According to r2SCAN, rhombohedral Li2BaY4Te6 (R3m) has a red-green coordinate a* minus yellow-blue coordinate b* of 29.